DFT results

FeNbP in Pnma
functional: PBE
unit cell volume (12 atoms): 154.3 Å³

Zr₂Ta₂GeSi in P4mm
functional: PET-MAD-S 1.6 (machine-learned potential)
conventional cell volume: 106.4 Å³
number of formula units Z: 1

ordered Mg₀.₃₇₅Zn₀.₆₂₅O in P3m1
functional: rigid-ion Morse (force field)
cell volume V: 188.6 Å³
number of atoms in the cell: 16
volume per atom: 11.79 Å³

Zn₂Cd₃Se₂Te₃ in R3m
functional: r²SCAN
cell volume V (hexagonal axes): 898.1 Å³
number of formula units Z: 3
volume per atom: 29.94 Å³

Mo₆NbTa₅ in Immm
functional: PBEsol
conventional cell volume (24 atoms): 391.5 Å³

Cu₆RhIr in P-6m2
functional: PBEsol
volume of the conventional unit cell (8 atoms): 96.62 Å³

Al₂CoTa₃C in Fd-3m
functional: r²SCAN
cell volume (Z = 16): 1536 Å³
volume per atom: 13.71 Å³

ZnK₂O₂ in Ibam
functional: PBEsol
unit cell volume (20 atoms): 330.9 Å³
volume per atom: 16.54 Å³

VCr₂O₆ in P4₂/mnm
functional: r2SCAN+U
unit-cell volume: 173.3 Å³
number of atoms in the cell: 18

AlGaS₃ in Pnma
functional: PET-OMat-S (machine-learned potential)
unit cell volume (Z = 4): 430.0 Å³
volume per atom: 21.50 Å³

PbMnO₃ (lead manganite) in Pnma
functional: r2SCAN+U
unit cell volume (Z = 4): 263.0 Å³

Pt₅IrMn₂ in Pbam
functional: r²SCAN
unit cell volume: 236.3 Å³
number of formula units Z: 2
volume per atom: 14.77 Å³